DFT results

crystal	symmetry	method	result
CsAlGe₃O₈	P4₂/m	r2SCAN+rVV10	volume of the unit cell 565.2 Å³; number of atoms in the cell 52
LaSnO	P4/nmm	r2SCAN+rVV10	unit cell volume (6 atoms) 138.7 Å³
Ti₂V₃P₅	Pmma	r2SCAN+rVV10	cell volume V 586.8 Å³; number of formula units Z 4
NiP₃	Im3̄	DFT (r2SCAN)	volume of the unit cell 473.6 Å³; number of atoms in the cell 32
HgZn₄STe₄	R3m	hybrid DFT (HSE06)	volume of the conventional unit cell (hexagonal axes) 850.1 Å³; number of atoms in the cell 30
YTiN	P4/nmm	MACE-MPA-0 (machine-learned potential)	cell volume V (6 atoms) 94.93 Å³
ScAlN₂	I4₁/amd	RPBE	cell volume (16 atoms) 164.8 Å³
AuGaS₂	I4̄2d	r2SCAN+D4	unit-cell volume 334.3 Å³; number of atoms in the cell 16